First-principles data

When Ag2CuSb in P4/mmm is calculated with r2SCAN, the electric field gradient V<sub>zz</sub> at Ag is -1.35 ×10²¹ V/m², the asymmetry parameter of the electric field gradient at Ag is 0.21, the electric field gradient V<sub>zz</sub> at Cu is -0.61 ×10²¹ V/m², the asymmetry parameter of the electric field gradient at Cu is 0.00, the Cu quadrupolar coupling magnitude is 3.27 MHz and the maximum copper nuclear quadrupole resonance (NQR) frequency is 1.63 MHz.
We ran r2SCAN+rVV10 on hexagonal BN (0001)/monoclinic Ga<sub>2</sub>O<sub>3</sub> (100) and found that its ideal work of separation (W<sub>sep</sub>) is 0.389 J m⁻², its smallest cross-interface atomic separation is 2.99 Å and its interface dipole potential is -0.283 eV.
When the lanthanum yttrium sulfide La<sub>4</sub>YS<sub>4</sub> in I4/m, no. 87 is calculated with r2SCAN+rVV10, the R(450 nm) is 28 %, the R(550 nm) is 35 %, the R(633 nm) is 53 % and the R(650 nm) is 57 %.
We ran r2SCAN+rVV10 with HSE06 band edges on antisite tellurium on the cadmium sublattice in ordered Cd<sub>0.5</sub>Zn<sub>0.5</sub>Te in Cm, no. 8 (Wyckoff position 2a at (0, 0, 0), chemical potentials most favourable to the defect) (remark: further charges may be stable) and found that its E<sub>f</sub>(q = +2, E<sub>F</sub> = E<sub>VBM</sub>) is 0.94 eV, its E<sub>f</sub>(q = +1, E<sub>F</sub> = E<sub>VBM</sub>) is 1.01 eV, its E<sub>f</sub>(q = 0, E<sub>F</sub> = E<sub>VBM</sub>) is 1.34 eV, its E<sub>f</sub>(q = -1, E<sub>F</sub> = E<sub>VBM</sub>) is 2.67 eV and its E<sub>f</sub>(q = -2, E<sub>F</sub> = E<sub>VBM</sub>) is 3.88 eV.